Calculated properties

m-ZrO2, zirconium vacancy neighboring titanium at the zirconium position (V_Zr–Ti_Zr) by r²SCAN (remark: the host may rearrange around Ti_Zr–v_Zr(-2); Ti_Zr–v_Zr can rearrange into a lower defect) → metastable (−2/−1) CTL above the VBM 1.25 eV, metastable (−3/−2) CTL above the VBM 1.36 eV
α-Al2O3 in R-3c, Si on Al's site by HSE → metastable (0/+1) CTL above the VBM 7.66 eV, metastable donor ionization energy (0/+1) 0.45 eV, metastable acceptor ionization energy (−1/0) 6.43 eV, metastable (−1/0) CTL below the CBM 1.68 eV